When Al4BP5 (space group R3m, #160) is calculated with DFT (LDA), the unit cell volume (hexagonal axes) is 548.5 Å³, the number of atoms in the cell is 30 and the volume per atom is 18.28 Å³. We ran hybrid DFT (HSE06) on BaSrCrF6 (space group Pmmm, #47) and found that its unit-cell volume (9 atoms) is 189.2 Å³. When Cs2PtI6 (space group Fm-3m) is calculated with DFT-PBEsol, the unit cell volume (36 atoms) is 1437 Å³. When Li5AuO4 (space group Fddd, #70) is calculated with DFT (r2SCAN), the unit cell volume (80 atoms) is 810.4 Å³ and the volume per atom is 10.13 Å³. We ran r²SCAN+rVV10 on HfBe2 (space group P6/mmm, #191) and found that its unit-cell volume (Z = 1) is 38.97 Å³ and its volume per atom is 12.99 Å³. When InTeSe (space group P21/c, #14) is calculated with r²SCAN+rVV10, the volume of the conventional unit cell is 367.9 Å³, the number of atoms in the cell is 12 and the volume per atom is 30.66 Å³. When Ge4S2Se5Te (space group P3m1, #156) is calculated with rVV10, the volume of the conventional unit cell is 283.4 Å³, the number of formula units Z is 1 and the volume per atom is 23.61 Å³. We ran DFT-PBEsol on Li3Ag3PAs (space group P3m1, #156) and found that its cell volume V (8 atoms) is 130.3 Å³. When graphite (carbon) (space group P63/mmc, #194) is calculated with GFN1-xTB (tight binding), the volume of the conventional unit cell (4 atoms) is 34.08 Å³ and the volume per atom is 8.519 Å³. When In3AlO6 (space group Cm, #8) is calculated with DFT-PBE, the unit cell volume is 254.9 Å³, the number of formula units Z is 2 and the volume per atom is 12.74 Å³. When indium (In) (space group I4/mmm, #139) is calculated with PW91, the unit-cell volume (2 atoms) is 54.78 Å³. We ran DFT (r2SCAN) on In2Al4As5P (space group P3m1, #156) and found that its conventional cell volume (Z = 1) is 290.3 Å³.